First-principles data

r2SCAN+rVV10 gives BiTbO2Cl2 in P4mm, #99 a bulk modulus of 85 GPa.